Simulation summary

r2SCAN+U shifted to the HSE06 gap run on FrNiP3O9 in R32, #155 finished: refractive index at 589 nm (across c) = 1.58, refractive index at 589 nm (along c) = 1.56
r2SCAN+U shifted to the HSE06 gap run on V2O3 in P-1, #2 finished: refractive index at 589 nm (at 34° from a) = 2.39, refractive index at 589 nm (at 48° from c) = 2.58, refractive index at 589 nm (at 13° from b) = 2.63
r2SCAN shifted to the HSE06 gap run on Li2CdZnP2 in R3m, #160 finished: refractive index at 589 nm (across c) = 3.33, refractive index at 589 nm (along c) = 3.40
r2SCAN+rVV10 shifted to the HSE06 gap run on CsIClF in R3m, #160 finished: refractive index at 589 nm (across c) = 1.68, refractive index at 589 nm (along c) = 2.14
r2SCAN shifted to the HSE06 gap run on SrAuO2 in C2/m finished: refractive index at 589 nm (at 19° from c) = 2.18, refractive index at 589 nm (at 19° from a) = 2.65, refractive index at 589 nm (along b) = 2.76
r2SCAN+U+rVV10 shifted to the HSE06 gap run on CoWTeO6 in P2_12_12, #18 finished: refractive index at 589 nm (along a) = 2.25, refractive index at 589 nm (along b) = 2.30, refractive index at 589 nm (along c) = 2.11
r2SCAN shifted to the HSE06 gap run on TlAgV2O6 in C2/c finished: refractive index at 589 nm (at 11° from c) = 2.10, refractive index at 589 nm (along b) = 2.28, refractive index at 589 nm (at 25° from a) = 2.38
r2SCAN shifted to the HSE06 gap run on CsPbPdF6 in Imma finished: refractive index at 589 nm (along a) = 1.72, refractive index at 589 nm (along b) = 2.03, refractive index at 589 nm (along c) = 1.73
r2SCAN+U shifted to the HSE06 gap run on Na3LiNiTeO6 in C2, #5 finished: refractive index at 589 nm (nearly perpendicular to the ab plane) = 1.77, refractive index at 589 nm (at 4° from a) = 1.82, refractive index at 589 nm (along b) = 1.82
r2SCAN+rVV10 shifted to the HSE06 gap run on Cs2Zn2S3 in C2/m finished: refractive index at 589 nm (perpendicular to the ab plane) = 2.16, refractive index at 589 nm (along b) = 2.22, refractive index at 589 nm (along a) = 2.25